With HSE06+D3, we obtain for monoclinic ZrTi2S3H3Br3 (Cm, No. 8) a highest zone-center phonon frequency of the computed cell of 1363 1/cm and a mixing enthalpy with respect to R3m ZrSHBr and R3m TiSHBr of 14.09 meV atom⁻¹.